DFT results

Q: What does DFT-r2SCAN give for SrAg2GaGe [I4mm] (remark: metallic, and in good metals electrons carry most of the heat)?
A: The electronic heat conductivity λe at room temperature by the Wiedemann–Franz–Lorenz law is 44 W/m-K, the ratio of bulk to shear moduli (K/G) is 2.22, the speed of sound (longitudinal) is 3.94 km s⁻¹, the shear wave velocity is 2.09 km s⁻¹, the average sound speed v_avg is 2.33 km s⁻¹, the Debye temp. is 249 K and the κ_min is 0.58 W/m-K.